DFT results

Compound & Symmetry & System & Functional & Remark & Result \\
\hline
fluor-topaz (Al$_{2}$SiO$_{4}$F$_{2}$) & - & (110) face, terminated by a half-occupied layer of O, with Al, O, O, SiF$_{2}$, AlO, AlO, SiF$_{2}$, O, O, Al, 2 O and Al beneath, from the bulk band edges & DFT-HSE06 & - & CBM depth below vacuum 0.93 eV \\
RhAuSn$_{4}$ & P4/mmm, tetragonal & - & DFT-r2SCAN & - & modulus of rigidity (G) 23.9 GPa; modulus of elasticity 65.9 GPa; Poisson ratio (ν) 0.38; volumetric mass density 9.30 g/cm³; bulk modulus −V(∂P/∂V) 91.9 GPa; Ranganathan–Ostoja-Starzewski anisotropy index 0.04 \\
In2CrF5 & C2/m & - & r2SCAN+U+rVV10 & - & computed band-gap energy 1.82 eV \\
MgIr$_{2}$In$_{2}$ & Immm, orthorhombic & - & DFT-r2SCAN & - & computed band gap in the presence of spin-orbit coupling 0.00 eV \\
polar orthorhombic hafnia & - & C hopping between interstitial positions, q = -2 & RPA+ on HSE06's orbitals & In earlier runs, with structures that HSE06 relaxed itself, its barrier was 1.23 eV, so r2SCAN's may not suit this or the later methods; this method missed its lab check & migration barrier along [0 0 1] 1.20 eV \\
IrRh$_{2}$Co$_{2}$Pt$_{3}$ & Fmmm, orthorhombic & - & MACE-MPA-0 (machine-learned potential) & - & volume 14.1 Å3/atom \\
AgHg$_{2}$InTe$_{4}$ & I$\bar{4}$2m, tetragonal & - & DFT-HSE06 & - & computed smallest direct gap 0.48 eV \\
fibrous red P & P-1 & Ge on P's site, site 2i at 0.29 0.37 0.33 & r2SCAN+rVV10 with HSE06 band edges & - & emission bandwidth at 300 K for electron capture by a center of charge 0 0.29 eV \\
Rb$_{2}$Ni$_{3}$Se$_{4}$ & Fmmm, orthorhombic & - & r2SCAN+rVV10 & - & energy offset between the first and second valence bands 0.27 eV \\
hexagonal Sb$_{2}$Te & P$\bar{3}$m1, trigonal & - & r2SCAN+rVV10 & - & average linear thermal expansion coefficient at 300 K 14.7 ×10⁻⁶ K⁻¹; full-QHA average linear expansion coefficient α at 300 K 18.1 ×10⁻⁶ K⁻¹; electronic contribution to the thermal expansion coefficient -0.1 ×10⁻⁶ K⁻¹; mode-averaged Grüneisen parameter ⟨γ⟩ at T = 300 K 1.07; thermal pressure coefficient at 300 K 1.4 MPa/K; ZPE-induced relative change in equilibrium volume 0.23 % of volume \\
Ag$_{3}$PdCl$_{7}$ & Cm, monoclinic & - & r2SCAN+rVV10 shifted to the HSE06 gap & - & n (λ = 589 nm, E at 16° to c) 2.49; refractive index n at 18° from [100] (λ = 589 nm) 2.45; refractive index at 589 nm for light polarized along b 2.41 \\
LaMg$_{4}$Ni & Pmma, orthorhombic & - & DFT-r2SCAN & - & K$_{0}$ 47 GPa \\
CuPO3 & R-3 & - & DFT-r2SCAN & - & volume 15.4 Å3/atom \\
AgBaOH & P4/nmm, tetragonal & - & DFT-HSE06 & - & electronic DOS in a window of about ±0.2 eV centered on the Fermi energy 0.040 states/eV per atom \\
KNaPuCl$_{6}$ & P$\bar{3}$1c, trigonal & - & r2SCAN+rVV10 & - & distance to the convex hull 10 meV atom⁻¹; crystal binding energy relative to isolated atoms 3.71 eV per atom; volumetric mass density 3.15 g/cm³; SOC-corrected formation energy -2.208 eV per atom \\
Sr4Au9Al13 & P-6m2 & - & DFT-r2SCAN & - & resistivity–mean free path product along the worst axis 39.1 ×10⁻¹⁶ Ω m² \\
Sr$_{2}$Pt$_{4}$GeSb$_{3}$ & P$\bar{4}$m2, tetragonal & - & DFT-r2SCAN & - & spectral width of the indefinite-permittivity range 0.00 eV; ⟨ε$_{2}$^inter⟩ (800–2500 nm) 29 \\
KCuS & Cmcm, orthorhombic & - & HSE03 & - & shear sound speed (polycrystalline) 1.312 km/s; elastic-constant Debye temperature T$_{D}$ 138.5 K \\
SrTa$_{4}$O$_{11}$ (10$\bar{1}$2) [P6$_{3}$22] covered by Al (100) [Fm$\bar{3}$m] & - & - & r2SCAN+rVV10 & - & shortest interatomic distance across the interface 1.79 angstrom \\
Tl$_{2}$Cu$_{2}$ZrS$_{4}$ & C2/m, monoclinic & - & r2SCAN shifted to the HSE06 gap & - & computed onset energy in excess of the band gap E$_{g}$ 0.09 eV; direct optical absorption onset E$_{onset}$ at 10 μm⁻¹ 2.46 eV; direct-transition absorption coefficient α(589 nm) 3.3 per μm; theoretical maximum power conversion efficiency of a 0.5 μm thick solar cell from direct absorption 26.6 % \\
half-Heusler ErNiSb & F$\bar{4}$3m, cubic & conduction-band electrons & DFT-HSE06 & - & 600 K Seebeck coefficient when doped to 1e+18 carriers per cubic centimeter -40 uV/K; 600 K Seebeck coefficient when doped to 1e+19 carriers per cubic centimeter -410 uV/K; 600 K Seebeck coefficient when doped to 1e+20 carriers per cubic centimeter -262 uV/K; 600 K Seebeck coefficient when doped to 1e+21 carriers per cubic centimeter -90 uV/K \\
La3Ga5O12 & Ia-3d & - & DFT-HSE06 & - & computed band-gap energy 4.77 eV \\
Sr$_{3}$MoO$_{6}$ & P2$_{1}$/c, monoclinic & substitutional Pm impurity at the Sr site, site 2a: 0 0 0 & r2SCAN with HSE06 band edges & further charges may be stable & ZPL for capture of a valence-band hole (initial charge state 0) 3.05 eV; Franck–Condon relaxation energy on hole trapping by the 0 charge state 0.85 eV; mean phonon energy of the q → q + 1 hole-capture transition with q = 0 74 meV; classical activation energy for non-radiative capture of a hole by the defect with charge 0 1.41 eV; luminescence peak if a centre of charge 0 captures a hole radiatively 2.19 eV; emission bandwidth at 300 K for hole capture by a center of charge 0 0.63 eV \\
AgBiSeS & P6$_{3}$mc, hexagonal & conduction-band electrons & r2SCAN + SOC & The undoped crystal's own electrons and holes change the coefficient by 10 μV/K or more up to 10¹⁸ per cm³ at 600 K and up to 10¹⁹ at 900 K, and the second set's often at heavier doping and lower temperature too. Those values hang on the gap, and on giving electrons and holes the same relaxation time. r2SCAN usually makes a gap too narrow. HSE06 gives these bands a gap of 0.85 eV & 900 K Seebeck coefficient when doped to 1e+18 carriers per cubic centimeter -230 uV/K; 900 K Seebeck coefficient when doped to 1e+19 carriers per cubic centimeter -282 uV/K; 900 K Seebeck coefficient when doped to 1e+20 carriers per cubic centimeter -160 uV/K; 900 K Seebeck coefficient when doped to 1e+21 carriers per cubic centimeter -64 uV/K \\